With r2SCAN+rVV10, we obtain for sodium chromium titanium telluride (Na3Cr2TiTe6) (space group C2/m) an asymptotic Curie temperature of 149 K. Calculations on EuSn (space group Cmcm) with r²SCAN yield an unscreened plasma energy of the conduction electrons of 2.43 eV, a minimum principal-axis bare plasma energy ħω_p,min of 1.83 eV, a lowest plasmon frequency of 11.86 eV, a solar-weighted absorptance of an optically thick sample of 60 %, a VLT (10 nm film) of 31 % and a width of the hyperbolic frequency range of 0.00 eV. With r2SCAN+U, we obtain for silver lead neptunium oxide (Ag2Pb2NpO6) (space group C2/m) a volume magnetization μ0M of 0.053 T. Calculations on titanium manganese boride (TiMn2B4) (space group Immm) with r²SCAN yield a ⟨q_Bader⟩(Ti) of 1.54 e, a ⟨q_Bader⟩(Mn) of 0.71 e and a ⟨q_Bader⟩(B) of -0.74 e.